DFT results

formula	symmetry	system	functional	result	measured
brownmillerite Ca$_{2}$MnAlO$_{5}$	-	temperature: 1000	self-consistent phonons (a learned potential corrected by r²SCAN, on DFT's structure as the potential relaxed it when warm)	vibrational entropy at 1000 K by SCPH in a potential corrected to r2SCAN 405.9 J/(mol K); temperature from which it is stable by SCPH in a potential corrected to r2SCAN 0.0 K; anharmonicity σ, without zero-point motion, at 1000 K by SCPH in a potential corrected to r2SCAN 0.38	-
HgZn$_{2}$Se$_{3}$	Cc	-	r²SCAN+rVV10	isochoric heat capacity (50 K) 59.4 J/(mol K); isochoric heat capacity (100 K) 105.6 J/(mol K); isochoric heat capacity (200 K) 135.6 J/(mol K); isochoric heat capacity (298 K) 142.8 J/(mol K); isochoric heat capacity (600 K) 148.2 J/(mol K); isochoric heat capacity (1000 K) 148.8 J/(mol K)	-
MgRh4In3	I4/mmm	-	DFT (r2SCAN)	energy above hull 0.0 meV/atom; cohesive energy 4.42 eV/atom; states at Fermi level 0.16 per eV per atom; unenhanced Sommerfeld coefficient 3.04 mJ/(mol K²); density 10.12 g/cm³	-
VPt$_{6}$Sb	P4/mmm	-	DFT (r2SCAN)	energy above hull 72 meV/atom; cohesive energy 5.50 eV/atom; states at Fermi level 0.68 per eV per atom; unenhanced Sommerfeld coefficient 12.88 mJ/(mol K²); density 17.69 g/cm³; formation energy with spin-orbit coupling -0.305 eV/atom	-
La$_{2}$Pd$_{5}$Cu$_{5}$	Pmmm	-	DFT (r2SCAN)	energy above hull 7 meV/atom; cohesive energy 4.49 eV/atom; states at Fermi level 0.37 per eV per atom; unenhanced Sommerfeld coefficient 10.4 mJ/(mol K²); density 9.24 g/cm³	-
YFe$_{2}$C$_{2}$	I4/mmm	-	PBEsol+DMFT	electronic heat capacity coefficient γ 5.915 mJ/(mol K²)	-
O3-NaRhO$_{2}$	R$\bar{3}$m	-	DFT (r2SCAN)	isochoric heat capacity (50 K) 6.4 J/(mol K); isochoric heat capacity (100 K) 26.8 J/(mol K); isochoric heat capacity (200 K) 60.0 J/(mol K); isochoric heat capacity (298 K) 77.2 J/(mol K); isochoric heat capacity (600 K) 93.2 J/(mol K); isochoric heat capacity (1000 K) 97.2 J/(mol K)	-
V3PtB4	Pmmm	-1.5% biaxial strain in the (001) plane	PBEsol+DMFT	electronic heat capacity coefficient γ 21.096 mJ/(mol K²)	-
Rh$_{2}$Co$_{3}$	R$\bar{3}$m	-	PBEsol+DMFT	electronic heat capacity coefficient γ 60.90 mJ/(mol K²)	-
Pt$_{2}$PdSe$_{6}$	P$\bar{3}$1m	shear strain of +2.25% between the [11$\bar{2}$0] and [1$\bar{1}$00] directions	PBEsol+DMFT	electronic heat capacity coefficient γ 5.121 mJ/(mol K²)	-
La$_{3}$GaSi$_{2}$	Pnma	-	DFT (r2SCAN)	energy above hull 59 meV/atom; cohesive energy 4.73 eV/atom; states at Fermi level 0.53 per eV per atom; unenhanced Sommerfeld coefficient 7.44 mJ/(mol K²); density 5.58 g/cm³	-
SrAu$_{2}$Ge$_{2}$	P4/nmm	-	DFT (r2SCAN)	energy above hull 0.0 meV/atom; cohesive energy 3.79 eV/atom; states at Fermi level 0.35 per eV per atom; unenhanced Sommerfeld coefficient 4.20 mJ/(mol K²); density 9.68 g/cm³; formation energy with spin-orbit coupling -0.529 eV/atom	SrAu2Ge2 (ThCr2Si2 type, I4/mmm): density 9.89 g/cm³ (X-ray density, X-ray diffraction)
SrCuP	P6$_{3}$/mmc	-	DFT (r2SCAN)	vibrational entropy (50 K) 8.7 J/(mol K); vibrational entropy (100 K) 32.4 J/(mol K); vibrational entropy (200 K) 72.3 J/(mol K); vibrational entropy (298 K) 99.6 J/(mol K); vibrational entropy (600 K) 150.0 J/(mol K); vibrational entropy (1000 K) 187.8 J/(mol K)	-
Ba$_{3}$Au$_{3}$In$_{8}$	Immm	-	DFT (r2SCAN)	energy above hull 83 meV/atom; cohesive energy 3.09 eV/atom; states at Fermi level 0.42 per eV per atom; unenhanced Sommerfeld coefficient 13.9 mJ/(mol K²); density 8.14 g/cm³; formation energy with spin-orbit coupling -0.550 eV/atom	-
ZnRhTe	F$\bar{4}$3m	constrained to the MnRhTe lattice	PBEsol+DMFT	electronic heat capacity coefficient γ 3.255 mJ/(mol K²)	-
NiRh$_{3}$Ir	P$\bar{1}$	-	DFT (r2SCAN)	energy above hull 33 meV/atom; cohesive energy 5.60 eV/atom; states at Fermi level 1.24 per eV per atom; unenhanced Sommerfeld coefficient 14.60 mJ/(mol K²); density 13.99 g/cm³; formation energy with spin-orbit coupling 0.009 eV/atom	-